We ran r2SCAN+rVV10 on Ba2Sb (barium antimonide) in I-42d and found that its volume of the unit cell is 1128 Å³ and its number of formula units Z is 8.
When CuAg3Cd2Ge2S2Te6 in P1 is calculated with PET-MAD-S 1.6 (machine-learned potential), the conventional cell volume (Z = 1) is 459.7 Å³ and the volume per atom is 28.73 Å³.
We ran TPSS on PdAu in R-3m and found that its cell volume (hexagonal axes, 6 atoms) is 96.77 Å³.
When CrB-type SrSi in Cmcm is calculated with PBE, the unit cell volume (Z = 4) is 222.2 Å³ and the volume per atom is 27.77 Å³.
When GaAlAs2 (gallium aluminum arsenide) in P3m1 is calculated with PBEsol, the volume of the unit cell is 91.29 Å³, the number of formula units Z is 1 and the volume per atom is 22.82 Å³.
When SrGaTaS5 (strontium gallium tantalum sulfide) in C2/c is calculated with r2SCAN, the unit cell volume (Z = 4) is 750.1 Å³.
We ran rev-vdW-DF2 on Hf4SnSSe9 in Cm and found that its cell volume V is 749.9 Å³, its number of atoms in the cell is 30 and its volume per atom is 25.00 Å³.
When Y3InS6 (yttrium indium sulfide) in R3 is calculated with LDA, the cell volume V (hexagonal axes, Z = 3) is 697.4 Å³.
When Mo4Mn5CrCo2 intermetallic in C2/m is calculated with PBEsol, the cell volume is 286.7 Å³, the number of formula units Z is 2 and the volume per atom is 11.94 Å³.
We ran r2SCAN on LaNiRhSnP in P4/nmm and found that its unit cell volume (Z = 2) is 180.4 Å³ and its volume per atom is 18.04 Å³.
When Al2Si2O7 in C2/m is calculated with LDA, the volume of the conventional unit cell (22 atoms) is 209.8 Å³.
We ran vdW-DF2 on Ruddlesden–Popper Sr3Ti2O7 in I4/mmm and found that its volume of the conventional unit cell (Z = 2) is 330.0 Å³ and its volume per atom is 13.75 Å³.